Simulation summary

Cd2GeSiAs4 (I-4, tetragonal) by r2SCAN+rVV10 => cV(298 K) 0.295 J/g·K
MgCd3O4 (Pmmm, orthorhombic) by DFT (r2SCAN) => cV(298 K) 0.406 J/g·K
BaW2O6 (C2/m, monoclinic) by r2SCAN+U => cV(298 K) 0.285 J/g·K
CaHBr (P4/nmm, tetragonal) by r2SCAN+rVV10 => cV(298 K) 0.441 J/g·K